Computed values

tetragonal GaAs in P4₂/mnm, holes by r2SCAN + spin-orbit coupling (remark: The undoped crystal's own electrons and holes change the coefficient by 10 μV/K or more up to 10¹⁸ per cm³ at 900 K, and the second set's often at heavier doping and lower temperature too. Those values hang on the gap, and on giving electrons and holes the same relaxation time. r2SCAN usually makes a gap too narrow. HSE06 gives these bands a gap of 1.24 eV) -> thermopower S with 1e+18 carriers/cm³ at 300 K 421 uV/K, thermopower S with 1e+19 carriers/cm³ at 300 K 242 uV/K, thermopower S with 1e+20 carriers/cm³ at 300 K 105 uV/K, thermopower S with 1e+21 carriers/cm³ at 300 K 37 uV/K
hexagonal NbNi₁₇ in P-6m2, distant dopant pair by PET-OMat-S (machine-learned potential) -> pair association energy (negative favors association) -0.237 eV
rhombohedral BiGaO₃ in R3c by r2SCAN meta-GGA -> piezoelectric stress coefficient e33 maximized over crystal orientation 5.13 C/m², largest longitudinal piezoelectric charge coefficient 189 pC/N, largest shear piezoelectric modulus d 374 pC/N, magnitude of the piezoelectric charge constant under hydrostatic pressure 27.6 pC/N, largest longitudinal open-circuit electric field per unit uniaxial stress 150 mV m/N, maximum k_t² 39.6 %
rhombohedral K₂PbBe₂F₈ in R-3m by r2SCAN meta-GGA -> calculated smallest same-k valence-to-conduction gap with SOC 5.55 eV
ZnSc₂S₄ thiospinel by HSE06 + spin-orbit coupling -> intrinsic carrier conc. (T = 900 K) 3.9e+15 cm⁻³
rhombohedral La₃ScO₆ in R-3 by r2SCAN meta-GGA -> formation energy per atom -3.73 eV/atom
monoclinic CuClF₁₀ in P2₁/c by r2SCAN+rVV10 shifted to the HSE06 gap -> lowest photon energy with direct absorption coefficient α_dir ≥ 10 μm⁻¹ 2.02 eV, ideal solar cell efficiency for a 0.5 μm thick absorber with direct absorption only 23.2 %
Mg2ZrSn in P4/mmm by r2SCAN meta-GGA -> Zr-4d N(EF) per eV per Zr atom 0.96, Sn-5s N(EF) per eV per Sn atom 0.013, Sn-5p N(EF) per eV per Sn atom 0.24
trigonal TiTa₁₀Nb₃C₇ in P3, pair: Nb Ta by a learned potential, in random cells that it relaxed and DFT didn't -> ordering energy ΔE_ord from a machine-learned interatomic potential, in cells optimised with that potential and not with DFT 1 meV per atom
rhombohedral Al₃O₃(PO₄) in R3m by r2SCAN, of the electrons alone, at long wavelengths -> birefringence 0.009, index of refraction (n) 1.666
WAlB MAB phase by HSE06 + spin-orbit coupling -> Seebeck tensor component Scc at 300 K without doping -13 uV/K, Seebeck tensor component Scc at 600 K without doping -19 uV/K, Seebeck tensor component Scc at 900 K without doping -21 uV/K
hexagonal CeHg₃ in P6₃/mmc by r2SCAN meta-GGA -> cell volume per atom 25.3 A^3/atom
tetragonal K₂CaCeF₈ in I-4m2 by r2SCAN + spin-orbit coupling -> SOC-induced valence-band spin splitting 0.00 meV, conduction-band spin splitting 1 meV
monoclinic AgAl(SeO₄)₂ in C2/m by GW (G0W0 from r2SCAN) -> quasiparticle weight at the valence band maximum 0.79, Z factor at the conduction band edge 0.84
rhombohedral AgAlS₂ in R-3m, holes by r2SCAN + spin-orbit coupling -> thermopower S with 1e+18 carriers/cm³ at 300 K 631 uV/K, thermopower S with 1e+19 carriers/cm³ at 300 K 433 uV/K, thermopower S with 1e+20 carriers/cm³ at 300 K 240 uV/K, thermopower S with 1e+21 carriers/cm³ at 300 K 77 uV/K
NaYGe2Br8 in P-1 by r2SCAN+rVV10 -> electron occupation of the 4d subshell per yttrium atom 1.7, electron occupation of the 4s subshell per germanium atom 1.9, germanium 4s band centre (filled states only, valence band top at zero) -5.96 eV, electron occupation of the 4p subshell per germanium atom 1.6, electron occupation of the 4p subshell per bromine atom 5.4, bromine 4p band centre (filled states only, valence band top at zero) -2.01 eV